1. YAu2Si2 [I4/mmm, no. 139], spin-restricted: r2SCAN mean atomic volume 18.4 Å³ per atom
2. BN (boron nitride), freestanding sheet: MS2 calculated min. direct gap 5.223 eV
3. YRu2Si2 [Fmmm]: PET-OMAD-S (machine-learned potential) mean atomic volume 16.2 Å³ per atom
4. Rh2(difluoroterephthalate)(fumarate)(pyrazine): r2SCAN-D4 binding energy of CF4 24.5 kJ/mol, binding energy of NF3 21.9 kJ/mol, density 1.05 g/cm3, pore limiting diameter 5.3 Å